First-principles data

We ran r²SCAN on Sr3CaZn2 (P4mm) and found that its calcium electric field gradient (V_zz) is 1.10 ×10²¹ V/m², its Ca quadrupolar asymmetry parameter η_Q is 0.00, its magnitude of e²qQ/h at the Ca site is 1.08 MHz and its maximum calcium nuclear quadrupole resonance (NQR) frequency is 0.232 MHz.
When PrPtSb (P6₃mc, no. 186) is calculated with r²SCAN, the antimony electric field gradient (V_zz) is -7.24 ×10²¹ V/m², the Sb quadrupolar asymmetry parameter η_Q is 0.00, the magnitude of e²qQ/h at the Sb site is 95.0 MHz and the maximum antimony nuclear quadrupole resonance (NQR) frequency is 28.5 MHz.
We ran r²SCAN on MoFe₁₄Al (Cmmm, no. 65) and found that its molybdenum electric field gradient (V_zz) is -3.06 ×10²¹ V/m², its Mo quadrupolar asymmetry parameter η_Q is 0.82, its magnitude of e²qQ/h at the Mo site is 1.63 MHz, its maximum molybdenum nuclear quadrupole resonance (NQR) frequency is 0.444 MHz, its aluminum electric field gradient (V_zz) is 0.63 ×10²¹ V/m² and its Al quadrupolar asymmetry parameter η_Q is 0.67.
When PdCu₈ (I4/mmm, no. 139) is calculated with r²SCAN, the palladium electric field gradient (V_zz) is 0.54 ×10²¹ V/m², the Pd quadrupolar asymmetry parameter η_Q is 0.00, the magnitude of e²qQ/h at the Pd site is 8.63 MHz and the maximum palladium nuclear quadrupole resonance (NQR) frequency is 2.59 MHz.
We ran r2SCAN+rVV10 on SrPd4Bi12 (Im-3) and found that its strontium electric field gradient (V_zz) is 0.00 ×10²¹ V/m², its bismuth electric field gradient (V_zz) is -12.1 ×10²¹ V/m², its Bi quadrupolar asymmetry parameter η_Q is 0.93, its magnitude of e²qQ/h at the Bi site is 123 MHz and its maximum bismuth nuclear quadrupole resonance (NQR) frequency is 19.0 MHz.
When Y₄ScIr₅ (P4/mmm, no. 123) is calculated with r²SCAN, the scandium electric field gradient (V_zz) is -0.13 ×10²¹ V/m², the Sc quadrupolar asymmetry parameter η_Q is 0.00, the magnitude of e²qQ/h at the Sc site is 0.674 MHz and the maximum scandium nuclear quadrupole resonance (NQR) frequency is 0.144 MHz.
When CuP₂ (C2/c, no. 15) is calculated with r²SCAN, the copper electric field gradient (V_zz) is 6.06 ×10²¹ V/m², the Cu quadrupolar asymmetry parameter η_Q is 0.13, the magnitude of e²qQ/h at the Cu site is 32.2 MHz, the maximum copper nuclear quadrupole resonance (NQR) frequency is 16.2 MHz, the phosphorus electric field gradient (V_zz) is -5.16 ×10²¹ V/m² and the P quadrupolar asymmetry parameter η_Q is 0.94.
When Sn(SeO₃)₂ (P2₁/c, no. 14) is calculated with r²SCAN, the tin electric field gradient (V_zz) is -3.18 ×10²¹ V/m², the Sn quadrupolar asymmetry parameter η_Q is 0.59, the selenium electric field gradient (V_zz) is -35.8 ×10²¹ V/m² and the Se quadrupolar asymmetry parameter η_Q is 0.10.
When Sc₅Mg₂Rh₂Cu (P4/mbm, no. 127) is calculated with r²SCAN, the copper electric field gradient (V_zz) is -0.44 ×10²¹ V/m², the Cu quadrupolar asymmetry parameter η_Q is 0.00, the magnitude of e²qQ/h at the Cu site is 2.34 MHz and the maximum copper nuclear quadrupole resonance (NQR) frequency is 1.17 MHz.
When Ba₂MgPd₄In₃ (P-4m2, no. 115) is calculated with r²SCAN, the barium electric field gradient (V_zz) is 2.07 ×10²¹ V/m², the Ba quadrupolar asymmetry parameter η_Q is 0.40, the magnitude of e²qQ/h at the Ba site is 11.8 MHz, the maximum barium nuclear quadrupole resonance (NQR) frequency is 6.05 MHz, the magnesium electric field gradient (V_zz) is 1.26 ×10²¹ V/m² and the Mg quadrupolar asymmetry parameter η_Q is 0.00.
When SrMgNiZn₂ (Imm2, no. 44) is calculated with r²SCAN, the strontium electric field gradient (V_zz) is 4.35 ×10²¹ V/m², the Sr quadrupolar asymmetry parameter η_Q is 0.45, the magnitude of e²qQ/h at the Sr site is 32.0 MHz, the maximum strontium nuclear quadrupole resonance (NQR) frequency is 5.25 MHz, the magnesium electric field gradient (V_zz) is -0.59 ×10²¹ V/m² and the Mg quadrupolar asymmetry parameter η_Q is 0.83.
When CuV₂Se₂S₂ (F-43m, no. 216) is calculated with r²SCAN, the vanadium electric field gradient (V_zz) is -0.89 ×10²¹ V/m², the V quadrupolar asymmetry parameter η_Q is 0.00, the magnitude of e²qQ/h at the V site is 1.12 MHz, the maximum vanadium nuclear quadrupole resonance (NQR) frequency is 0.239 MHz, the selenium electric field gradient (V_zz) is 1.30 ×10²¹ V/m² and the Se quadrupolar asymmetry parameter η_Q is 0.00.
We ran r²SCAN on Ag₂Sc₂TiS₆ (P-31m, no. 162) and found that its silver electric field gradient (V_zz) is -0.81 ×10²¹ V/m², its Ag quadrupolar asymmetry parameter η_Q is 0.00, its scandium electric field gradient (V_zz) is -0.115 ×10²¹ V/m², its Sc quadrupolar asymmetry parameter η_Q is 0.00, its magnitude of e²qQ/h at the Sc site is 0.613 MHz and its maximum scandium nuclear quadrupole resonance (NQR) frequency is 0.131 MHz.
When Pd12AgSn3 (P4/mmm) is calculated with r²SCAN, the silver electric field gradient (V_zz) is 0.64 ×10²¹ V/m² and the Ag quadrupolar asymmetry parameter η_Q is 0.00.
When LaIrGeN (P4/nmm, no. 129) is calculated with r²SCAN, the nitrogen electric field gradient (V_zz) is 0.74 ×10²¹ V/m², the N quadrupolar asymmetry parameter η_Q is 0.00, the magnitude of e²qQ/h at the N site is 0.366 MHz and the maximum nitrogen nuclear quadrupole resonance (NQR) frequency is 0.274 MHz.
We ran r²SCAN on La₃Ta₂N₆ (I4/mmm, no. 139) and found that its tantalum electric field gradient (V_zz) is 37.8 ×10²¹ V/m², its Ta quadrupolar asymmetry parameter η_Q is 0.00, its magnitude of e²qQ/h at the Ta site is 2897 MHz and its maximum tantalum nuclear quadrupole resonance (NQR) frequency is 621 MHz.
We ran r²SCAN on ScHf₂ZnN (P4/mmm, no. 123) and found that its nitrogen electric field gradient (V_zz) is 0.37 ×10²¹ V/m², its N quadrupolar asymmetry parameter η_Q is 0.00, its magnitude of e²qQ/h at the N site is 0.183 MHz and its maximum nitrogen nuclear quadrupole resonance (NQR) frequency is 0.137 MHz.
We ran r²SCAN on AgHg(CO₃)₂ (C2/c, no. 15) and found that its silver electric field gradient (V_zz) is 8.32 ×10²¹ V/m² and its C quadrupolar asymmetry parameter η_Q is 0.04.
We ran r²SCAN on Ba2CuAl4Si3 (P-4m2) and found that its barium electric field gradient (V_zz) is -3.46 ×10²¹ V/m², its Ba quadrupolar asymmetry parameter η_Q is 0.46, its magnitude of e²qQ/h at the Ba site is 19.7 MHz, its maximum barium nuclear quadrupole resonance (NQR) frequency is 10.2 MHz, its copper electric field gradient (V_zz) is -4.58 ×10²¹ V/m² and its Cu quadrupolar asymmetry parameter η_Q is 0.00.
When PbPu(AsO₄)₂ (C2/m, no. 12) is calculated with r²SCAN, the lead electric field gradient (V_zz) is -18.5 ×10²¹ V/m², the Pb quadrupolar asymmetry parameter η_Q is 0.45, the arsenic electric field gradient (V_zz) is -7.59 ×10²¹ V/m², the As quadrupolar asymmetry parameter η_Q is 0.30, the magnitude of e²qQ/h at the As site is 57.0 MHz and the maximum arsenic nuclear quadrupole resonance (NQR) frequency is 28.9 MHz.
When Mn₂Pd₃Zn (P2/m, no. 10) is calculated with r²SCAN, the manganese electric field gradient (V_zz) is -1.53 ×10²¹ V/m², the Mn quadrupolar asymmetry parameter η_Q is 0.19, the magnitude of e²qQ/h at the Mn site is 12.2 MHz, the maximum manganese nuclear quadrupole resonance (NQR) frequency is 3.63 MHz, the zinc electric field gradient (V_zz) is -1.68 ×10²¹ V/m² and the Zn quadrupolar asymmetry parameter η_Q is 0.92.
We ran r2SCAN+rVV10 on KNiNpSe₃ (P2₁/m, no. 11) and found that its potassium electric field gradient (V_zz) is -0.75 ×10²¹ V/m², its K quadrupolar asymmetry parameter η_Q is 0.47, its magnitude of e²qQ/h at the K site is 1.10 MHz, its maximum potassium nuclear quadrupole resonance (NQR) frequency is 0.570 MHz, its nickel electric field gradient (V_zz) is 3.77 ×10²¹ V/m² and its Ni quadrupolar asymmetry parameter η_Q is 0.77.
We ran r²SCAN on NiPd₂Au (R-3m, no. 166) and found that its nickel electric field gradient (V_zz) is -1.13 ×10²¹ V/m², its Ni quadrupolar asymmetry parameter η_Q is 0.00, its magnitude of e²qQ/h at the Ni site is 4.42 MHz, its maximum nickel nuclear quadrupole resonance (NQR) frequency is 2.21 MHz, its palladium electric field gradient (V_zz) is 5.05 ×10²¹ V/m² and its Pd quadrupolar asymmetry parameter η_Q is 0.00.
We ran r²SCAN on CaMg₃Sn₂ (C2/m, no. 12) and found that its calcium electric field gradient (V_zz) is 2.17 ×10²¹ V/m², its Ca quadrupolar asymmetry parameter η_Q is 0.13, its magnitude of e²qQ/h at the Ca site is 2.14 MHz and its maximum calcium nuclear quadrupole resonance (NQR) frequency is 0.459 MHz.